Computed values

When Ba2MgIn3 (Cm) is calculated with r2SCAN with the coupling to phonons, the linear specific heat coefficient γ$_{el}$ (r2SCAN, incl. any SOC correction) is 8.89 mJ/(mol K²). When LaSbO4 (C2/c) is calculated with r2SCAN + spin-orbit coupling, the valence-band spin splitting is 0.00 meV, the valence-band spin-splitting constant is 0.00 eV Å, the magnitude of the conduction-band spin splitting is 0.00 meV and the k-linear conduction-band spin-splitting coefficient is 0.00 eV Å.